We ran HSE06+SOC on a GaSb/In0.9375Al0.0625As0.6875Sb0.3125 heterostructure, (001) orientation, at the in-plane lattice constant of InAs and found that its valence band offset Ev(first layer) − Ev(second layer) is 0.270 eV and its calculated band gap Eg of the first layer is 0.610 eV.
We ran HSE06+SOC on a Si0.03125Ge0.96875/AlAs0.875Sb0.125 heterostructure, (110) orientation, at the in-plane lattice constant of GaAs and found that its valence band offset Ev(first layer) − Ev(second layer) is 0.942 eV, its calculated band gap Eg of the first layer is 0.720 eV and its calculated band gap Eg of the second layer is 1.599 eV.